Crystal & Symmetry & Case & Theory & Remark & Result & experiment \\
\hline
Nb$_2$P$_4$O$_{15}$ & P2$_1$, #4 & - & r2SCAN meta-GGA & - & G 34.6 GPa; Young's modulus 80.4 GPa; ν 0.16; calculated density 3.09 g/cc; bulk modulus 36.0 GPa; universal anisotropy factor A$_U$ 2.2 & - \\
InGa2As3 & Pmm2 & - & PET-MAD-S 1.6 (machine-learned potential) & - & ΔE$_f$ -0.4 eV per atom & - \\
V4FePt5 & P4/mmm & - & r²SCAN + spin-orbit coupling & - & orbital moment per Fe atom (M ∥ a) 0.065 μB & - \\
La3Au2As4 & C2/m & - & r²SCAN+rVV10 & - & DOS at E$_F$ with SOC 0.30 per eV per atom & - \\
Mg$_2$IrIn & I$\bar{4}$m2, #119 & - & r2SCAN meta-GGA & - & unscreened free-electron (Drude) plasma energy 5.18 eV; minimum unscreened ħω_p over polarizations 4.47 eV; energy of the lowest-lying plasmon 14.34 eV; percentage of solar radiation absorbed by an opaque slab 47 %; visible transmittance T$_{vis}$ at a film thickness of 10 nm 22 %; hyperbolic window width 0.00 eV & - \\
RbV$_3$O$_8$ & P2$_1$/m, #11 & (001) slab, Rb termination above 2 O & r2SCAN meta-GGA & - & direction-averaged surface stress (tensile positive) 0.2 N/m & - \\
ZnNiTiO(PO4)2 & Pnma & - & r²SCAN+U shifted to the HSE06 gap & - & n$_a$(589 nm) 1.86; n (E ∥ b, λ = 589 nm) 1.82; refractive index along the c axis at 589 nm 1.84 & - \\
CeTeCl & Pnma & (100) surface, ending in Te over Cl & r²SCAN+rVV10 & - & surface energy γ 0.8 J/m^2 & - \\
MgSeO$_3$·2H$_2$O & P2$_1$/c, #14 & n-type conduction & HSE06 + spin-orbit coupling & - & 600 K Seebeck coefficient when doped to 1e+18 carriers per cubic centimeter -693 μV/K; 600 K Seebeck coefficient when doped to 1e+19 carriers per cubic centimeter -495 μV/K; 600 K Seebeck coefficient when doped to 1e+20 carriers per cubic centimeter -299 μV/K; 600 K Seebeck coefficient when doped to 1e+21 carriers per cubic centimeter -121 μV/K & - \\
Pt$_5$AlP & P4/mmm, #123 & - & r²SCAN + spin-orbit coupling & The undoped crystal's own electrons and holes change the coefficient by 10 μV/K or more up to 10²⁰ per cm³ at 300 K, up to 10²¹ at 600 K and up to 10²¹ at 900 K, and the second set's often at heavier doping and lower temperature too. Those values, of which some even have their sign reversed, hang on the overlap, and on giving electrons and holes the same relaxation time. r2SCAN can close a real gap. HSE06 gives these bands no gap & ratio of a-axis electrical conductivity to relaxation time at 300 K without doping 150 ×10¹⁸ per Ω m s; ratio of a-axis electrical conductivity to relaxation time at 600 K without doping 150 ×10¹⁸ per Ω m s; ratio of a-axis electrical conductivity to relaxation time at 900 K without doping 160 ×10¹⁸ per Ω m s; relaxation-time-normalized electrical conductivity of the undoped crystal parallel to the c axis at 300 K 220 ×10¹⁸ per Ω m s; relaxation-time-normalized electrical conductivity of the undoped crystal parallel to the c axis at 600 K 220 ×10¹⁸ per Ω m s; relaxation-time-normalized electrical conductivity of the undoped crystal parallel to the c axis at 900 K 220 ×10¹⁸ per Ω m s & - \\
Nb$_5$V$_2$ & R$\bar{3}$m, #166 & - & DFT-LDA & - & density of states within about 0.2 eV of the Fermi energy 1.464 states/eV per atom & - \\
La2NbO4 & I4/m & - & r²SCAN+rVV10 & - & net magnetization 0.0 μ_B/atom & - \\
NaBaSbS$_3$ & P2$_1$/c, #14 & n-type conduction & HSE06 + spin-orbit coupling & - & 300 K Seebeck coefficient when doped to 1e+18 carriers per cubic centimeter -548 μV/K; 300 K Seebeck coefficient when doped to 1e+19 carriers per cubic centimeter -350 μV/K; 300 K Seebeck coefficient when doped to 1e+20 carriers per cubic centimeter -160 μV/K; 300 K Seebeck coefficient when doped to 1e+21 carriers per cubic centimeter -42 μV/K & - \\
Pd$_5$CuZn$_3$ & I4mm, #107 & - & GGA-PBEsol & - & room-temperature resistivity 4 μΩ cm & - \\
Ba4CuAuSi6 & Fmm2 & - & SevenNet-0 (machine-learned potential) & without LO-TO splitting & highest optical phonon frequency at Γ 321 1/cm & - \\
TaRu7 & P-6m2 & Ru migration by the vacancy mechanism, path: the easiest & r²SCAN on a learned potential's paths & - & migration energy ΔE$_m$ 1.55 eV & - \\
Au(111) [Fm$\bar{3}$m]/Si$_2$CN$_4$(100) [Aea2] & - & - & r²SCAN+rVV10 & this method failed a lab check: work of separation & work of separation W$_{sep}$ 0.85 J/m^2 & - \\
Ca2Ag3Zn2 & C2/m & - & r2SCAN meta-GGA & - & Ca 3d projected DOS at the Fermi level (states/eV per Ca atom) 0.48; Ag 4d projected DOS at the Fermi level (states/eV per Ag atom) 0.035; Zn 3d projected DOS at the Fermi level (states/eV per Zn atom) 0.005 & - \\
YMg(110) [Pm$\bar{3}$m]/PtCoO$_2$(01$\bar{1}$2) [R$\bar{3}$m] & - & - & r²SCAN+rVV10 & - & work of separation W$_{sep}$ 3.65 J/m^2; shortest nearest-neighbour distance across the interface 1.94 Å; contact potential across the interface -1.27 eV & - \\
Ca$_3$YMg$_4$ & P4/mmm, #123 & - & r2SCAN meta-GGA & - & bulk modulus B$_0$ 30 GPa & - \\
Sr$_2$(AsO$_4$)Br & Pbcm, #57 & - & r2SCAN meta-GGA & - & absolute value of the nuclear quadrupole coupling constant of bromine 33.6 MHz; highest ν$_{NQR}$(Br) 17.9 MHz & - \\
Be$_2$Si$_2$As$_3$P & C2, #5 & (100) slab, half a layer of As termination above BeSi & r2SCAN meta-GGA & - & surface energy γ 1.3 J/m^2 & - \\
zinc blende CdSe & - & temperature: 300 & r2SCAN meta-GGA & - & r2SCAN-BTE phonon thermal conductivity at 300 K, maximised over all directions 8.25 W/(m·K); isotope-pure κ$_{ph}$ at T = 300 K, averaged over directions (BTE, r2SCAN) 8.51 W/(m·K); 4-phonon to total scattering rate ratio τ$_{4ph}$⁻¹/τ$_{tot}$⁻¹ for heat-carrying modes at 300 K (r2SCAN) 37 %; cutoff MFP giving half of the total lattice thermal conductivity at 300 K by the BTE with the r2SCAN meta-GGA 191.9 nm; κ$_L$ along a at 300 K (BTE, r2SCAN) 8.25 W/(m·K); lattice thermal conductivity along the b axis at 300 K (BTE, r2SCAN) 8.25 W/(m·K) & CdSe (hexagonal, point group 6mm, P63mc): thermal conductivity 6.2 W/(m K) (single crystal, in the basal plane, 293 K) \\
La$_4$Co$_3$MnO$_{12}$ & P$\bar{1}$, #2 & T/K = 600 & r²SCAN+U & - & median mean free path of heat carriers 9.1 nm; median speed of heat-carrying phonons 2.7 km s⁻¹; median phonon lifetime (heat-carrying modes) 3.2 ps & - \\